Computed values

GGA-PBEsol gives Ho2NiAu2Sb2 (P-4m2) a cell volume (Z = 1) of 150.2 Å³.
SevenNet-0 (machine-learned potential) predicts that the barium copper indium sulfide BaCu2InS4 (#121) has a cell volume of 369.7 Å³, a number of formula units Z of 2 and a volume per atom of 23.11 Å³.
r²SCAN+rVV10 predicts that the strontium silver neptunium chloride SrAg2NpCl8 (#2) has a cell volume (Z = 1) of 325.4 Å³.
optPBE-vdW predicts that MgHg4STe4 (Imm2) has a cell volume of 686.9 Å³ and a number of atoms in the cell of 20.
MACE-MPA-0 (machine-learned potential) predicts that PbCdSSe (#160) has a cell volume (hexagonal axes, Z = 3) of 302.3 Å³.
GGA-PBEsol gives the W-Ta compound WTa6 (#139) a cell volume (14 atoms) of 242.8 Å³.
optB86b-vdW gives Ge3C (P-4m2) a cell volume of 70.57 Å³, a number of formula units Z of 1 and a volume per atom of 17.64 Å³.
GGA-PBEsol gives Hf2Ti2Hg2AlGa (#25) a cell volume of 284.6 Å³ and a number of formula units Z of 2.
r²SCAN gives V3WSi2C6 (#156) a cell volume of 135.8 Å³ and a number of atoms in the cell of 12.
HSEsol predicts that the Sc-Au-Cu-Pd compound Sc4Au6CuPd (#107) has a cell volume of 414.2 Å³ and a number of formula units Z of 2.
HSEsol predicts that Na2TlPO4 (#121) has a cell volume of 227.7 Å³ and a number of formula units Z of 2.
GGA-PBEsol predicts that H4MgCdO4 (#1) has a cell volume of 87.58 Å³ and a number of formula units Z of 1.
GGA-PBEsol gives the mercury zinc sulfide Hg2Zn3S5 (#160) a cell volume (hexagonal axes) of 645.3 Å³, a number of formula units Z of 3 and a volume per atom of 21.51 Å³.
r²SCAN+D3(BJ) predicts that TiSn2TaSe6S2 (#6) has a cell volume of 290.1 Å³, a number of atoms in the cell of 12 and a volume per atom of 24.18 Å³.
SevenNet-l3i5 (machine-learned potential) gives the Nb-Cu compound NbCu2 (#227) a cell volume (24 atoms) of 331.7 Å³.
r²SCAN predicts that the Ni-Pt-Zn compound Ni5Pt2Zn2 (#2) has a cell volume (9 atoms) of 110.2 Å³ and a volume per atom of 12.24 Å³.